Compound; Space group; System; Theory; Remark; Result; lab value
KMnTiSe₃; P1̄, no. 2; -; DFT-r2SCAN; -; "hole effective mass at 2° from the c axis 2.9 mₑ; effective hole mass at 14 degrees from the direction perpendicular to the a–c plane 5.0 mₑ"; -
HgBiAs; P3m1, no. 156; -; DFT-HSE06; -; theoretical VBM–CBM gap 0.00 eV; -
Sr6PS2Br3; C2/m; -; r2SCAN+rVV10; -; "ε2 at 0.5 eV excluding the intraband (Drude) term 0.86; ε2 at 0.75 eV excluding the intraband (Drude) term 0.70; ε2 at 1 eV excluding the intraband (Drude) term 0.94; ε2 at 1.25 eV excluding the intraband (Drude) term 0.73; ε2 at 1.5 eV excluding the intraband (Drude) term 0.42; ε2 at 2 eV excluding the intraband (Drude) term 0.28"; -
L10 NiFe; P4/mmm; -; PBEsol+DMFT; -; "max. long-lived d moment (PM state) 2.226 Bohr magnetons; maximum instantaneous local moment of a d shell 2.582 Bohr magnetons"; -
SrZrAs2; R-3m; (10-14) surface, ending in As over SrZr; r2SCAN+rVV10; -; WF 3.86 eV; -
Mg6TiO8; Fm-3m; O vacancy, site 24e at 0.23 0 0; r2SCAN with HSE06 band edges; further charges may be stable; "ZPL energy for hole capture by the +1 charge state 3.01 eV; Franck-Condon shift dFC for capture of a hole by a center of charge +1 1.21 eV; average phonon energy ⟨ħω⟩ for hole trapping at a defect of charge +1 64 meV; Huang–Rhys factor S (lower bound, hole capture, q = +1) 18.7; classical barrier for nonradiative hole capture in charge state +1 0.67 eV; Eem (radiative h⁺ capture, initial charge +1) 1.80 eV"; -
K₂Nd₂US₆; C2/m, no. 12; -; DFT-HSE06; 4f levels left out; theoretical VBM–CBM gap 2.65 eV; -
6H SiC(0001)B on P42/nmc ZrO2(101); -; -; r2SCAN+rVV10 with HSE06 band edges; -; "valence-band offset (film minus the substrate) 2.55 eV; conduction-band offset (film minus the substrate) -0.23 eV"; -
FeP₄O₁₁; P1̄, no. 2; -; r2SCAN+U; -; "C11 81.8 GPa; C12 3.3 GPa; C13 10.4 GPa; C22 82.1 GPa; C23 12.2 GPa; C33 68.3 GPa"; -
Mo(100) (Im3̄m)/SrO(100) (Fm3̄m) interface; -; -; r2SCAN+rVV10 with HSE06 band edges; this method failed a lab check: a barrier's change between two metals on one substrate; "Schottky barrier height for electrons 0.841 eV; Schottky barrier height for holes 3.93 eV"; -
Ba₂YFe₃O₈; P4/mmm, no. 123; at 300 K; r2SCAN+U; -; "third-order anharmonic force in classically sampled thermal configurations as a percent of the harmonic force 16; four-phonon percentage of the total scattering rate of heat-carrying phonons 7; coherence contribution to lattice thermal conductivity in percent 11"; -
MgZrN2; R-3m; -; DFT-r2SCAN; -; "electron Fröhlich parameter αe 0.949; electron polaron stabilization energy 76 meV; m*_pol (electron) 0.47 mₑ; effective longitudinal optical phonon frequency 79 meV"; -
Ni₂GeO₄; Fd3̄m, no. 227; at 2.5 GPa; AM05; -; maximum local spin moment 1.537 Bohr magnetons; Ni2GeO4 (spinel, Fd-3m) at ambient pressure: ordered moment = 2.2 μB (for Ni, neutron diffraction)
Sr3SF3; R-3; -; DFT-r2SCAN; -; "C11 87.4 GPa; C12 32.3 GPa; C13 33.0 GPa; C33 94.5 GPa; C44 33.1 GPa; C14 0.1 GPa"; -
MgRh2Bi4; R-3m; -; r2SCAN+rVV10; -; "G 23.1 GPa; E-modulus 63.3 GPa; ν 0.37; ρ 10.5 g/cm³; bulk modulus under hydrostatic loading 79.7 GPa; universal anisotropic index 1.6"; -
Fm-3m TiN(100) on C2/m Ni3Sn4(001); -; -; r2SCAN+rVV10; -; "W_sep 1.47 J/m^2; shortest film–substrate distance 1.96 Å; contact potential across the interface -1.60 eV"; -